Computed values

r2SCAN+rVV10 gives Im-3m Fe(100) on Fd-3m ZnAl2O4(100) a shortest distance across the interface of 1.83 Å and an interface dipole (ID) of -3.08 eV.
r2SCAN predicts that orthorhombic Nb3AlC (Cmcm) has a heat of formation of -0.52 eV atom⁻¹.
r2SCAN predicts that cubic Mn22SiC6 (Fm-3m) has a maximum spin moment within an atomic sphere of 3.48 μB.
r2SCAN shifted to the HSE06 gap gives Li2PaNpN4 (I-4m2) a RI (long-wavelength limit) of 2.72, an electronic contribution to the dielectric constant of 7.42, a real part of the complex refractive index at 589 nm of 3.06, a zero-frequency electronic birefringence Δn(0) of 0.141, a 589 nm birefringence of 0.261 and a threshold energy for direct absorption of 1 per micrometer of 2.15 eV.
r2SCAN + spin-orbit coupling predicts that electrons in tetragonal AuCl (I4_1/amd) has a (S²σ/τ)_max at T = 300 K subject to abs(S) ≥ 100 μV/K of 1.6 ×10¹⁰ W/(m K² s) and a (S²σ/τ)_max at T = 600 K subject to abs(S) ≥ 100 μV/K of 4.5 ×10¹⁰ W/(m K² s).
r2SCAN gives HfRhPdSn (F-43m) (on the lattice of HfRhNiSn) a lowest zone-centre optic mode frequency (negative when imaginary) of 95.19 1/cm.
HSE06 gives C6H16GeI2P2 (P-1) a calculated smallest direct gap of 3.56 eV, a calculated band gap with SOC of 3.46 eV and a calculated SOC-corrected minimum direct gap of 3.46 eV.
HSE06 gives rhombohedral Gd8W9Mo3O48 (R3) a heat of formation of -2.64 eV atom⁻¹.
r2SCAN+rVV10 shifted to the HSE06 gap predicts that orthorhombic Sr2BiAlSe5 (Cmc2_1) has a RI (long-wavelength limit) of 2.71, an electronic contribution to the dielectric constant of 7.34, a real part of the complex refractive index at 589 nm of 3.00, a zero-frequency electronic birefringence Δn(0) of 0.054, a 589 nm birefringence of 0.084 and a threshold energy for direct absorption of 1 per micrometer of 2.59 eV.
r2SCAN gives orthorhombic PaOs2 (C222_1) a compression modulus of 249 GPa.
r2SCAN gives Mg2Ag5Au5 (C2/m) a bare conduction-electron plasma energy E_p of 6.92 eV, a minimum unscreened ħω_p over polarizations of 6.51 eV, a plasmonic figure of merit −ε′/ε″ at 633 nm of 3.4, a solar absorptance of an opaque sample of 17 %, a luminous transmittance of a 10 nm thick film of 48 % and a hyperbolic bandwidth of 0.00 eV.
r2SCAN+rVV10 predicts that orthorhombic NaPaPuS4 (Imma) has an occupation n_6d per Pa atom of 2.3, an occupation n_5f per Pa atom of 1.8, a protactinium 5f band centre (filled states only, valence band top at zero) of -1.36 eV, an occupation n_6d per Pu atom of 1.9, an occupation n_5f per Pu atom of 5.3 and a plutonium 5f band centre (filled states only, valence band top at zero) of -1.29 eV.
r2SCANh gives Sr5As2O2 (Ima2) a heat of formation of -2.07 eV atom⁻¹.
r2SCAN gives tetragonal Pt12CuIn3 (P4/mmm) a mean Pt Bader volume of 17.0 Å3, a mean Cu Bader volume of 10.1 Å3 and a mean In Bader volume of 12.6 Å3.
r2SCAN+DMFT at 600 K with a fixed double counting, paramagnetic gives cubic TiMnRuAl (F-43m) (double counting: fixed, bands: r2scan, kelvin: 600) a DMFT spectral gap in the paramagnetic state of 0.0 eV, a maximum persistent local magnetic moment along one axis in the paramagnetic state (DMFT) of 1.74 μB and a highest DMFT-calculated instantaneous local moment along the quantization axis of 2.43 μB.
r2SCAN+rVV10 gives a neutral Hg-site vacancy (V_Hg) in tetragonal Tl2Hg5Te8 (I-4m2) (mercury chemical potential at its upper limit) a formation energy E_f of 0.97 eV.
r2SCAN predicts that tetragonal Pd2PtCu9 (P4/mmm) has a compression modulus of 175 GPa.
PBEsol gives Se replacing Te (Se_Te) (site 2 of 2) in orthorhombic La4GeTe3 (Cmmm) (1 out of 12) a N(E) within ~0.4 eV of E_F of 0.465 states/eV per atom.
r2SCAN gives Gd3NbO7 (C2221) (at 300 K) a lattice thermal conductivity along the a axis within a single 100 nm grain of 1.4 W/(m K), a phonon thermal conductivity in the b direction inside one 100 nm grain of 1.6 W/(m K) and a lattice contribution to the thermal conductivity along c within one grain of size 100 nm of 2.3 W/(m K).
r2SCAN gives tetragonal ScCoAl5 (P4/mmm) a compression modulus of 109 GPa.
r2SCAN+rVV10 predicts that monoclinic CdSnO3 (C2/m) has a CBM effective mass of 0.21 mₑ.
HSE06 gives N on Te's site in BiScTe3 (R3m) (site 3a at 0 0 0.82) an acceptor ionization energy (0/−1) of 0.00 eV and a trap depth E_c − E_t (0/−1) of 1.29 eV.
Boltzmann equation in r2SCAN+rVV10 predicts that tetragonal Ag2GaAlTe4 (I-4) has a relative coherence contribution to the lattice thermal conductivity at 300 K (BTE, r2SCAN) of 5.04 %, a κ_L anisotropy (max/min) at 300 K from the r²SCAN phonon BTE of 1.08, a lattice contribution to the thermal conductivity along the least conducting axis at 300 K, calculated by solving the BTE with the r²SCAN functional of 1.51 W/(m K), a mean relative phonon linewidth at 300 K (BTE, r2SCAN) of 2.90 % and a r2SCAN BTE lattice thermal conductivity at 300 K, averaged over x, y and z of 1.59 W/(m K).
HSE06, on the structure from r2SCAN+U, of the electrons alone, at long wavelengths gives monoclinic CrTiVO6 (Pc) a n_HSE06 of 2.525 and a birefringence at the HSE06 level of 0.308.